Computed values

MgGa₂Al [P4/mmm, tetragonal]
functional: r²SCAN
field gradient Vzz (Mg): 0.12 ×10²¹ V/m²
field gradient's asymmetry (Mg): 0.00
quadrupole coupling size (Mg): 0.558 MHz
highest NQR line (Mg): 0.168 MHz
field gradient Vzz (Ga): -2.87 ×10²¹ V/m²
field gradient's asymmetry (Ga): 0.46

KCr₅Se₈ [C2/m, monoclinic]
functional: r²SCAN
field gradient Vzz (K): 1.55 ×10²¹ V/m²
field gradient's asymmetry (K): 1
quadrupole coupling size (K): 2.26 MHz
highest NQR line (K): 1.31 MHz

Mg₃CoAl₃Ge₂ [P6̄2m, hexagonal]
functional: r²SCAN
field gradient Vzz (Ge): 5.69 ×10²¹ V/m²
field gradient's asymmetry (Ge): 0.00
quadrupole coupling size (Ge): 27.0 MHz
highest NQR line (Ge): 4.50 MHz

CdZnTeSe [I212121]
functional: r2SCAN+rVV10
field gradient Vzz (Te): 5.61 ×10²¹ V/m²
field gradient's asymmetry (Te): 0.10
field gradient Vzz (Se): -5.62 ×10²¹ V/m²
field gradient's asymmetry (Se): 0.01

spinel nickel orthogermanate
functional: r2SCAN+U
field gradient Vzz (Ni): 0.159 ×10²¹ V/m²
field gradient's asymmetry (Ni): 0.02
quadrupole coupling size (Ni): 0.623 MHz
highest NQR line (Ni): 0.311 MHz
field gradient Vzz (Ge): 0.069 ×10²¹ V/m²
field gradient's asymmetry (Ge): 0.00

Y₂NiPt₃Ga₂ [P3m1, trigonal]
functional: r²SCAN
field gradient Vzz (Ni): -2.83 ×10²¹ V/m²
field gradient's asymmetry (Ni): 0.00
quadrupole coupling size (Ni): 11.1 MHz
highest NQR line (Ni): 5.55 MHz

C₁₆H₁₁NO₂ [P1̄, triclinic]
functional: r2SCAN+rVV10
field gradient Vzz (N): -7.96 ×10²¹ V/m²
field gradient's asymmetry (N): 0.22
quadrupole coupling size (N): 3.93 MHz
highest NQR line (N): 3.16 MHz

Tl₂InCrCl₆ [R3̄, rhombohedral]
functional: r2SCAN+U+rVV10
field gradient Vzz (Cr): 0.084 ×10²¹ V/m²
field gradient's asymmetry (Cr): 0.21
quadrupole coupling size (Cr): 0.305 MHz
highest NQR line (Cr): 0.153 MHz
field gradient Vzz (Cl): 11.0 ×10²¹ V/m²
field gradient's asymmetry (Cl): 0.12

SrMg₂ZnGa [I4mm, tetragonal]
functional: r²SCAN
field gradient Vzz (Sr): 3.47 ×10²¹ V/m²
field gradient's asymmetry (Sr): 0.00
quadrupole coupling size (Sr): 25.6 MHz
highest NQR line (Sr): 4.27 MHz
field gradient Vzz (Mg): 0.37 ×10²¹ V/m²
field gradient's asymmetry (Mg): 0.53

CuZnTe₂ [I4̄2d, tetragonal]
functional: r2SCAN+rVV10
field gradient Vzz (Cu): -0.06 ×10²¹ V/m²
field gradient's asymmetry (Cu): 0.00
quadrupole coupling size (Cu): 0.344 MHz
highest NQR line (Cu): 0.172 MHz
field gradient Vzz (Zn): 0.10 ×10²¹ V/m²
field gradient's asymmetry (Zn): 0.00

InHf₃F₁₅ [R3̄c, rhombohedral]
functional: r²SCAN
field gradient Vzz (In): -1.11 ×10²¹ V/m²
field gradient's asymmetry (In): 0.00
quadrupole coupling size (In): 20.6 MHz
highest NQR line (In): 3.44 MHz
field gradient Vzz (Hf): -10.4 ×10²¹ V/m²
field gradient's asymmetry (Hf): 0.63

GdNi₄B [P6/mmm, hexagonal]
functional: r²SCAN
field gradient Vzz (B): -0.52 ×10²¹ V/m²
field gradient's asymmetry (B): 0.00
quadrupole coupling size (B): 0.510 MHz
highest NQR line (B): 0.255 MHz

ZrTiC [C2/m, monoclinic]
functional: r²SCAN
field gradient Vzz (Zr): 1.73 ×10²¹ V/m²
field gradient's asymmetry (Zr): 0.71
quadrupole coupling size (Zr): 7.36 MHz
highest NQR line (Zr): 2.04 MHz
field gradient Vzz (Ti): 1.14 ×10²¹ V/m²
field gradient's asymmetry (Ti): 0.68

YIr₄Zn₈ [I4/mmm, tetragonal]
functional: r²SCAN
field gradient Vzz (Y): 6.07 ×10²¹ V/m²
field gradient's asymmetry (Y): 0.00

Sr₂NpS₄ [Pbam, orthorhombic]
functional: r2SCAN+rVV10
field gradient Vzz (Sr): 3.72 ×10²¹ V/m²
field gradient's asymmetry (Sr): 0.87
quadrupole coupling size (Sr): 27.4 MHz
highest NQR line (Sr): 4.28 MHz

NaAl(SeO₄)₂ [C2/m, monoclinic]
functional: r²SCAN
field gradient Vzz (Na): -0.89 ×10²¹ V/m²
field gradient's asymmetry (Na): 0.73
quadrupole coupling size (Na): 2.24 MHz
highest NQR line (Na): 1.22 MHz
field gradient Vzz (Al): -0.94 ×10²¹ V/m²
field gradient's asymmetry (Al): 0.55

Sc₃Zr₂Zn₃ [Immm, orthorhombic]
functional: r²SCAN
field gradient Vzz (Zr): 9.08 ×10²¹ V/m²
field gradient's asymmetry (Zr): 0.29
quadrupole coupling size (Zr): 38.6 MHz
highest NQR line (Zr): 11.4 MHz

AgPS₃ [C2/m, monoclinic]
functional: r²SCAN
field gradient Vzz (Ag): 8.49 ×10²¹ V/m²
field gradient's asymmetry (Ag): 0.03
field gradient Vzz (P): -3.68 ×10²¹ V/m²
field gradient's asymmetry (P): 0.58

lithium triniobate [C2/c, monoclinic]
functional: r²SCAN
field gradient Vzz (Li): -0.034 ×10²¹ V/m²
field gradient's asymmetry (Li): 0.77
quadrupole coupling size (Li): 0.032 MHz
highest NQR line (Li): 0.018 MHz

CaAg3Al [P63/mmc]
functional: r²SCAN
field gradient Vzz (Al): 0.30 ×10²¹ V/m²
field gradient's asymmetry (Al): 0.00
quadrupole coupling size (Al): 1.07 MHz
highest NQR line (Al): 0.322 MHz

Sc₂Rh₅SnB₂ [P4/mbm, tetragonal]
functional: r²SCAN
field gradient Vzz (Sc): -1.40 ×10²¹ V/m²
field gradient's asymmetry (Sc): 0.13
quadrupole coupling size (Sc): 7.47 MHz
highest NQR line (Sc): 1.60 MHz
field gradient Vzz (Sn): 10.6 ×10²¹ V/m²
field gradient's asymmetry (Sn): 0.00

Y₂CuInTe₄ [Cmcm, orthorhombic]
functional: r2SCAN+rVV10
field gradient Vzz (In): 3.52 ×10²¹ V/m²
field gradient's asymmetry (In): 0.90
quadrupole coupling size (In): 65.7 MHz
highest NQR line (In): 10.2 MHz

FePd [P4/nmm]
functional: r²SCAN
field gradient Vzz (Fe): 1.48 ×10²¹ V/m²
field gradient's asymmetry (Fe): 0.00
field gradient Vzz (Pd): -1.55 ×10²¹ V/m²
field gradient's asymmetry (Pd): 0.00
quadrupole coupling size (Pd): 24.8 MHz
highest NQR line (Pd): 7.43 MHz

La2NiIr3Ge4 [P-4m2]
functional: r²SCAN
field gradient Vzz (La): 6.01 ×10²¹ V/m²
field gradient's asymmetry (La): 0.53
quadrupole coupling size (La): 29.9 MHz
highest NQR line (La): 6.22 MHz
field gradient Vzz (Ni): -4.36 ×10²¹ V/m²
field gradient's asymmetry (Ni): 0.00